crystal & symmetry & case & method & remark & surface energy [J/m2] \\
\hline
tetragonal Ta$_{4}$W$_{5}$ & #139 & (101) surface plane, 12.1-Å-thick slab & DFT-PBEsol & - & 3.64 \\
Zr2NI2 & P-3m1 & (0001) surface & r2SCAN+rVV10 & - & 0.18 \\
MnPdO4 & Cmmm & (100) surface & DFT-r2SCAN & - & 1.19 \\
cubic RhPt$_{3}$ & #221 & (111) surface plane, 6.7-Å-thick slab & DFT-HSE06 & doubtful: it includes the strain energy of another functional's geometry & 1.89 \\
Tl2Ag2TeS & P21/m & (10-1) surface & r2SCAN+rVV10 & - & 0.44 \\
HfTiTe4 & Imma & (110) surface, 8.3 Å film & PET-OMAD-S (machine-learned potential) & - & 0.41 \\
Pb3SnTe4 & R-3m & (12-38) surface & r2SCAN+rVV10 & - & 0.39 \\
cubic CrN & - & (110) surface plane & DFT-r2SCAN & - & 1.78 \\
orthorhombic AuAg & #51 & (001) surface plane, 20.0-Å-thick slab & DFT-PBEsol & - & 1.03 \\
orthorhombic TeSeO$_{4}$ & #46 & (11$\bar{1}$) surface plane & DFT-r2SCAN & - & 0.37 \\
cubic FeSi & #221 & (110) surface plane, 5.8-Å-thick slab & r2SCAN+rVV10 & doubtful: it includes the strain energy of another functional's geometry & 2.34 \\
tetragonal Hf$_{2}$Ni & #140 & (101) surface plane, non-spin-polarized & DFT-r2SCAN & - & 2.03 \\
YRh2B2C & I4/mmm & (100) surface, 9.4 Å film & DFT-PBEsol & - & 2.13 \\
monoclinic Sc$_{2}$GeO$_{5}$ & #15 & (20$\bar{1}$) surface plane & DFT-r2SCAN & - & 1.12 \\
tetragonal MgPdAu$_{6}$ & #139 & (100) surface plane, 10.0-Å-thick slab & PET-OMAD-S (machine-learned potential) & - & 1.33 \\
orthorhombic Sc$_{3}$Co$_{2}$Ge$_{3}$ & #63 & (100) surface plane, top layer Sc$_{3}$Co$_{2}$Ge$_{3}$, then Sc$_{3}$Co$_{2}$Ge$_{3}$ & DFT-r2SCAN & - & 1.86 \\
trigonal CoPd & #164 & (10$\bar{1}$0) surface plane, 4.6-Å-thick slab & PET-OMat-S (machine-learned potential) & - & 1.68 \\
trigonal La$_{3}$Dy$_{3}$Cu$_{2}$Si$_{2}$S$_{14}$ & #143 & (10$\bar{1}$0) surface plane & r2SCAN+rVV10 & - & 0.82 \\
tetragonal LiAl$_{2}$SbTe$_{2}$ & #119 & (116) surface plane & r2SCAN+rVV10 & - & 0.56 \\
tetragonal Rh$_{2}$Pd$_{6}$ZnIn$_{7}$ & #123 & (110) surface plane & r2SCAN+rVV10 & - & 1.27 \\
orthorhombic MnPd$_{4}$ & #65 & (001) surface plane & DFT-r2SCAN & - & 1.73 \\
monoclinic CsCuHfS$_{3}$ & #11 & (10$\bar{2}$) surface plane & DFT-r2SCAN & - & 0.41 \\
tetragonal SrCuF$_{4}$ & #140 & (112) surface plane, top layer F, then 2 F, F and Sr$_{2}$Cu$_{2}$ & DFT-r2SCAN & - & 0.65 \\
orthorhombic YPd$_{2}$Ga & #62 & (100) surface plane, 7.3-Å-thick slab & DFT-r2SCAN & - & 1.58 \\